First-principles data

A15 V3Ge (Pm-3n), +0.5% uniaxial strain along [110] by PBEsol+DMFT -> electronic specific-heat coefficient γ 23.684 mJ/(mol K²) [lab value: unstrained V3Ge (Pm-3n): Sommerfeld coefficient = 30 mJ/(mol K²)]
Ti3CN2 (P4/nmm), (001) surface, 12.7 Å film by PBEsol+DMFT -> electronic specific-heat coefficient γ 5.844 mJ/(mol K²)
monoclinic Co2Ni8Zn (100) (C2/m), slab thickness = 6.1 Å by PBEsol+DMFT -> electronic specific-heat coefficient γ 335.4 mJ/(mol K²)
HfRhAs, slab model of the (10-10) surface, thickness ≈ 11 Å, indices referred to the ordered cell, Ti substituted for the outermost Hf by PBEsol+DMFT -> electronic specific-heat coefficient γ 5.910 mJ/(mol K²)
tetragonal Mg3NbAu4 (P4/mmm) by PBEsol+DMFT -> electronic specific-heat coefficient γ 8.704 mJ/(mol K²)
tetragonal Ta2CrRu (P4/mmm) by PBEsol+DMFT -> electronic specific-heat coefficient γ 4.036 mJ/(mol K²)
trigonal CoCu2Ag2 (P3m1), pressurized to 16 GPa by PBEsol+DMFT -> electronic specific-heat coefficient γ 83.55 mJ/(mol K²)
tetragonal SrCuNiP2 (I-4m2) by PBEsol+DMFT -> electronic specific-heat coefficient γ 4.500 mJ/(mol K²)
hexagonal barium ruthenate (BaRuO3) (P6_3mc), ε_biax = -3% in the (10-10) plane by PBEsol+DMFT -> electronic specific-heat coefficient γ 36.580 mJ/(mol K²)
tetragonal RhCo3Ni2Ga6 (I4/mmm) by PBEsol+DMFT -> electronic specific-heat coefficient γ 28.61 mJ/(mol K²)
hexagonal WCo5 (P-62m), in the CuCo5 lattice by PBEsol+DMFT -> electronic specific-heat coefficient γ 35.424 mJ/(mol K²)
hexagonal Mn3Ga (P6_3/mmc) by PBEsol+DMFT -> electronic specific-heat coefficient γ 80.96 mJ/(mol K²) [lab value: Mn3Ga (tetragonal DO22, I4/mmm): Sommerfeld coefficient = 19 mJ/(mol K²) (polycrystal, fit below 5 K, low-temperature specific heat)]